Simulation summary

- rhombohedral MoTa4 (#166): PBEsol+DMFT γ_el 14.420 mJ/(mol K²)
- rhombohedral AgPdC2 (#166): PBEsol+DMFT γ_el 4.876 mJ/(mol K²)
- tetragonal Sn2Rh (#140), (001)-plane biaxial strain: +1%: PBEsol+DMFT γ_el 2.853 mJ/(mol K²)
- trigonal TiWC (#164): PBEsol+DMFT γ_el 4.911 mJ/(mol K²)